r2SCAN with HSE06 band edges predicts that a Mg substitutional on Al in Al2Ca3O12Si3 garnet (remark: further charges may be stable) has a (0/-) level relative to the valence band maximum of 1.45 eV and a (0/-) level's depth below the conduction band minimum of 5.62 eV. HSE06 gives Sb on Te's site in OsTe2 (Pnnm) a (0/-) level relative to the valence band maximum of 0.01 eV and a (0/-) level's depth below the conduction band minimum of 1.11 eV.